Within r2SCAN, the thallium lead neptunium oxide TlPb2NpO8 (Cmmm, #65) is found to have a net moment of 1.25 μB/formula unit. Ag4O3 (C2/m) was studied in r2SCAN, where its total spin moment equals 0.00 μB per formula unit. Within r2SCAN, Hf3Co3Ni3In2Ga (Imm2, #44) (remark: another spin order may be lower) is found to have a net moment per formula unit of 5.91 μB. the vanadium molybdenum silicide V5MoSi2 (P-4m2, #115) was studied in PBE, where its net moment per formula unit equals 0.00 μB. the barium strontium iron oxide Ba3SrFeO5 (Cmcm, #63) was studied in r2SCAN+U, where its total spin moment equals 0.00 μB per formula unit. cubic perovskite barium lithium hydride was studied in r2SCAN, where its total magnetic moment equals 0.00 μB/formula unit. WMnCo2 (Fm-3m) was studied in r2SCAN, where its total spin moment equals 6.69 μB per formula unit. Within r2SCAN, the lithium strontium niobium phosphide Li3Sr2NbP4 (P-3m1, #164) is found to have a total spin moment per formula unit of 0.00 μB. Within rev-vdW-DF2, the vanadium hafnium niobium sulfide VHfNbS6 (R3, #146) (remark: another spin order may be lower) is found to have a magnetic moment of 1.60 μB/formula unit. the Ru-Pd compound RuPd8 (I4/mmm, #139) was studied in r2SCAN+D3(BJ)-ATM, where its total magnetic moment equals 5.84 μB/formula unit. TiTa4W4Sn (R3m) was studied in r2SCAN, where its total magnetic moment per formula unit equals 0.00 μB. P2Te3O11 (P2_1/c, #14) was studied in r2SCANh, where its total magnetic moment equals 0.00 μB/formula unit.